Crystal; Symmetry; Theory; Total spin moment per formula unit [μB]
thallium hafnium tantalum oxide TlHf9TaO21; P-1, #2; r²SCAN; 0.00